- BiNiSe (space group P2<sub>1</sub>3, cubic): r2SCAN averaged Bi self-IFC 114 N/m, averaged Ni self-IFC 101 N/m, averaged Se self-IFC 106 N/m